Computed values

* TaTiCo2Pt2Al2 [Pmm2], 1 + 1 superlattice: MACE-MPA-0 (machine-learned potential) bulk modulus 203 GPa
* monoclinic Cl8CrNa2Tl [#10]: r²SCAN+U+rVV10 shifted to the HSE06 gap refractive index at long wavelengths 1.90, electronic permittivity 3.63, refractive index at 589 nm 1.99, birefringence at long wavelengths 0.120, birefringence at 589 nm 0.138, onset of direct absorption at 1 per μm 2.84 eV
* Cs2Se5 [P212121]: r²SCAN+rVV10 energy above hull 0.0 meV/atom, cohesive energy 2.90 eV/atom, density 4.52 g/cm³
* LaFeTeO6 [P-31c]: r²SCAN+U and HSE06 strongest infrared line 472 cm-1, strongest infrared line's intensity 1657 km/mol, total infrared intensity 7430 km/mol, highest polar longitudinal frequency 723 cm-1
* CdZnSSe [Pm], neutral S vacancy (site 4 of 4), 32-atom cell: HSE06 mean outward shift of the defect site's first shell of neighbours -0.191 Å, largest shift of a host atom 0.531 Å
* MoSi2-type Zr2Pd [I4/mmm]: r2SCAN phonon energy below which half of the resistivity at 77 K lies 9.6 meV
* tetragonal Co4Mn4Rh4Sb3Sn [#123]: r2SCAN shear modulus 78 GPa, Young's modulus 205 GPa
* tetragonal Ag2CaMg9 [#141]: r2SCAN colour CIELAB (L*) 90, colour CIELAB (a*) 1, colour CIELAB (b*) -1, colour CIELAB (C*) 1